Simulation summary

We ran r2SCAN+rVV10 on FrTh$_{2}$As$_{3}$ (P-3m1) and found that its volume of the unit cell (Z = 1) is 198.8 Å³ and its volume per atom is 33.13 Å³. When Li$_{2}$CrO$_{4}$ (Fd-3m) is calculated with DFT (r2SCAN), the volume of the unit cell is 542.1 Å³ and the number of atoms in the cell is 56. When BeZnGe$_{2}$As$_{4}$ (I-4) is calculated with DFT (r2SCAN), the volume of the unit cell (Z = 2) is 338.1 Å³. We ran DFT (PBEsol) on NaLiSe (F-43m) and found that its volume of the unit cell is 265.4 Å³ and its number of atoms in the cell is 12. We ran DFT (r2SCAN) on TlMo3S3 (P63/m) and found that its volume of the unit cell (Z = 2) is 298.8 Å³ and its volume per atom is 21.34 Å³. When Ag2CdGeSSe3 (Cm, No. 8) is calculated with PET-OMAD-S+D3(BJ) (machine-learned potential), the volume of the unit cell (Z = 2) is 382.4 Å³. We ran rVV10 on Sn$_{2}$H$_{2}$Cl$_{4}$ (P2$_{1}$/c) and found that its volume of the unit cell is 391.5 Å³ and its number of atoms in the cell is 16. We ran DFT (r2SCAN) on RbO$_{2}$Cl (Cmcm) and found that its volume of the unit cell (16 atoms) is 320.6 Å³. We ran MACE-MPA-0 (machine-learned potential) on Nb$_{6}$MoCo (Pmmm) and found that its volume of the unit cell (8 atoms) is 135.7 Å³ and its volume per atom is 16.96 Å³. When CrPSe$_{3}$ (P-1) is calculated with r2SCAN+rVV10, the volume of the unit cell (Z = 4) is 443.2 Å³. When Sr$_{5}$Sc$_{12}$TeSe$_{24}$ (P-1) is calculated with HSEsol, the volume of the unit cell is 1111 Å³, the number of formula units Z is 1 and the volume per atom is 26.46 Å³. We ran DFT (PBE) on TlSbO$_{3}$ (R-3) (remark: doubtful) and found that its volume of the unit cell (hexagonal axes) is 629.2 Å³ and its number of formula units Z is 6. When monoclinic La$_{2}$MnNiO$_{6}$ is calculated with r2SCAN+rVV10, the volume of the unit cell (20 atoms) is 229.0 Å³. When TmAg2AsS4 (C2, #5) is calculated with r2SCAN+rVV10, the volume of the unit cell is 331.4 Å³, the number of atoms in the cell is 16 and the volume per atom is 20.71 Å³. When Cs$_{9}$Ni$_{8}$O$_{17}$ (P1) is calculated with r2SCAN+U, the volume of the unit cell is 750.0 Å³ and the number of formula units Z is 1. When Cu2HgSnSeS3 (Cm, No. 8) is calculated with DFT (r2SCAN), the volume of the unit cell is 353.6 Å³ and the number of formula units Z is 2. We ran DFT (r2SCAN) on RuB (P-6m2) and found that its volume of the unit cell is 20.16 Å³, its number of atoms in the cell is 2 and its volume per atom is 10.08 Å³. We ran rSCAN on AuAgIn (F-43m) and found that its volume of the unit cell is 266.1 Å³ and its number of atoms in the cell is 12. When NaLiO (F-43m) is calculated with DFT (LDA), the volume of the unit cell is 130.5 Å³, the number of formula units Z is 4 and the volume per atom is 10.87 Å³. We ran DFT (PBEsol) on RbCl (P6$_{3}$/mmc) and found that its volume of the unit cell is 139.3 Å³ and its number of atoms in the cell is 4. When PtPd$_{2}$NiGe$_{4}$ (Pm) is calculated with PET-OMAD-S (machine-learned potential), the volume of the unit cell (8 atoms) is 122.0 Å³ and the volume per atom is 15.25 Å³. We ran DFT (PBEsol) on Pb$_{2}$O$_{3}$ (Cmcm) and found that its volume of the unit cell is 302.9 Å³, its number of formula units Z is 4 and its volume per atom is 15.15 Å³. We ran r2SCANh on ZrMoO$_{5}$ (Pnma) and found that its volume of the unit cell is 436.8 Å³ and its number of atoms in the cell is 28. We ran DFT (PBEsol) on In$_{6}$PBi$_{4}$Sb (P3m1) and found that its volume of the unit cell is 421.3 Å³ and its number of formula units Z is 1. When K2Nb3Tc3Se6 (P-6) is calculated with DFT (r2SCAN), the volume of the unit cell is 331.7 Å³ and the number of formula units Z is 1. We ran DFT (r2SCAN) on Sc$_{2}$PtRh$_{7}$In$_{6}$ (Pm) and found that its volume of the unit cell is 265.0 Å³ and its number of formula units Z is 1. We ran MACE-MPA-0 (machine-learned potential) on VRh (Pm-3m) and found that its volume of the unit cell (Z = 1) is 28.26 Å³ and its volume per atom is 14.13 Å³. We ran DFT (PBEsol) on InCuO (Cmme) and found that its volume of the unit cell is 205.7 Å³, its number of formula units Z is 4 and its volume per atom is 17.14 Å³. We ran DFT (PBEsol) on Y$_{2}$LuScO$_{6}$ (P-6m2) and found that its volume of the unit cell is 138.4 Å³ and its number of atoms in the cell is 10. We ran PET-OMat-S (machine-learned potential) on CePO$_{4}$ (P6$_{2}$22) and found that its volume of the unit cell is 293.2 Å³ and its number of formula units Z is 3. We ran PET-MAD-S 1.6 (machine-learned potential) on Cd$_{2}$InSbS$_{4}$Br$_{2}$ (Cm) and found that its volume of the unit cell (20 atoms) is 539.6 Å³. We ran r2SCAN+rVV10 on Mn$_{2}$Te$_{2}$Se (P6$_{3}$/mmc) and found that its volume of the unit cell is 237.0 Å³ and its number of formula units Z is 2.